Computed values

| crystal | symmetry | method | remark | result |
|---|---|---|---|---|
| Nb2CSn MAX phase | P63/mmc | PBEsol | - | cell volume V 124.4 Å³; number of formula units Z 2; volume per atom 15.55 Å³ |
| nickel molybdenum aluminum boride (Ni3MoAl2B4) | Cm, no. 8 | r²SCAN | - | unit-cell volume 196.1 Å³; number of formula units Z 2 |
| SiGe3S4Se4 | Imm2, no. 44 | r²SCAN+D3(BJ) | - | unit cell volume 615.5 Å³; number of formula units Z 2 |
| cubic Heusler Mn3Ge | Fm-3m, no. 225 | r²SCAN | doubtful | unit-cell volume 206.9 Å³; number of formula units Z 4; volume per atom 12.93 Å³ |
| Ru2NbGa intermetallic | P4/mmm, no. 123 | r²SCAN | - | unit cell volume 58.68 Å³; number of atoms in the cell 4 |
| argyrodite-type Ag8SiS6 | Pna21, no. 33 | AM05 | it relaxed far from the starting structure | volume of the unit cell 1151 Å³; number of formula units Z 4 |
| 9R-BaRuO3 | - | r²SCAN+D3 | - | unit cell volume (hexagonal axes) 614.7 Å³; number of atoms in the cell 45; volume per atom 13.66 Å³ |
| PbCaZrTiO6 | I-4 | AM05 | - | cell volume V 250.7 Å³; number of formula units Z 2; volume per atom 12.53 Å³ |
| InGa3PSb3 | P3m1, no. 156 | r²SCAN+rVV10 | - | unit cell volume 222.1 Å³; number of formula units Z 1; volume per atom 27.76 Å³ |
| zirconium titanium tantalum nitride (Zr3Ti3Ta2N2) | Fmmm, no. 69 | r²SCAN | - | unit cell volume (40 atoms) 650.1 Å³ |
| SrY5Bi6 intermetallic | C2/m, no. 12 | r²SCAN+rVV10 | - | unit-cell volume 773.3 Å³; number of atoms in the cell 24 |
| copper zinc cadmium oxide (CuZn2CdO4) | Pm, no. 6 | PBE | doubtful: the cell isn't fully relaxed | conventional cell volume 107.1 Å³; number of atoms in the cell 8 |
| MgAg2Sn intermetallic | Fm-3m, no. 225 | r²SCAN | - | unit cell volume 311.5 Å³; number of atoms in the cell 16 |
| WSO2 | Cmmm, no. 65 | HSE06 | - | conventional cell volume (Z = 6) 433.3 Å³; volume per atom 18.05 Å³ |
| L12 ScIr3 | Pm-3m, no. 221 | revPBE | - | unit cell volume 62.01 Å³; number of atoms in the cell 4 |
| cesium lutetium arsenide (Cs3LuAs2) | Ibam, no. 72 | r²SCAN+rVV10 | - | unit cell volume (Z = 4) 983.0 Å³ |
| OsSiS | Pmn21, no. 31 | r²SCAN+rVV10 | - | volume of the conventional unit cell 91.20 Å³; number of formula units Z 2 |
| MoTaO4 | P-421m | CHGNet 0.3.0 (machine-learned potential) | doubtful: it relaxed to a cell whose proportions differ from the given one's by over 8% | unit cell volume (12 atoms) 149.4 Å³; volume per atom 12.45 Å³ |
| PtCu3 intermetallic | Cmmm, no. 65 | PET-OMAD-S (machine-learned potential) | - | unit cell volume 99.44 Å³; number of atoms in the cell 8 |
| strontium niobium titanium oxide (Sr2NbTiO6) | P4/mmm, no. 123 | PBE | - | cell volume (10 atoms) 128.5 Å³; volume per atom 12.85 Å³ |
| HfPtAl intermetallic | P-62m, no. 189 | PET-MAD-S 1.6 (machine-learned potential) | - | conventional cell volume (Z = 3) 156.6 Å³ |
| spinel Lu2CdSe4 | - | PET-OMat-S (machine-learned potential) | - | conventional cell volume (56 atoms) 1578 Å³; volume per atom 28.17 Å³ |
| La3SeS2 | P-3m1, no. 164 | HSE06 | - | unit cell volume (6 atoms) 156.5 Å³ |
| BaSiBi2 | P-1 | r²SCAN | - | unit cell volume (Z = 12) 1697 Å³ |
| LiFeO2 | Cmc21 | HSE06 | - | unit-cell volume (Z = 12) 440.2 Å³; volume per atom 9.170 Å³ |
| Cd3Ga3As3SeS2 | Cm | r²SCAN | - | volume of the unit cell 586.2 Å³; number of atoms in the cell 24; volume per atom 24.43 Å³ |
| rubidium palladium fluoride (Rb2PdF6) | Fm-3m, no. 225 | r²SCAN | - | volume of the conventional unit cell 617.5 Å³; number of atoms in the cell 36 |
| rhenium cobalt phosphide (ReCoP) | Pnma, no. 62 | PBE | - | conventional cell volume (12 atoms) 143.2 Å³; volume per atom 11.93 Å³ |
| copper scandium aluminum chloride (Cu2ScAlCl8) | C2, no. 5 | PET-OMat-S (machine-learned potential) | - | volume of the unit cell (Z = 2) 681.5 Å³; volume per atom 28.40 Å³ |
| half-Heusler GdPdBi | - | BLYP | - | volume of the conventional unit cell 330.4 Å³; number of formula units Z 4 |
| titanium indium aluminum carbide (Ti4InAlC2) | P-6m2, no. 187 | PET-MAD-S 1.6 (machine-learned potential) | - | cell volume V 115.5 Å³; number of formula units Z 1 |
| SrAg7Al5 intermetallic | Imm2, no. 44 | r²SCAN | - | volume of the conventional unit cell 469.8 Å³; number of formula units Z 2; volume per atom 18.07 Å³ |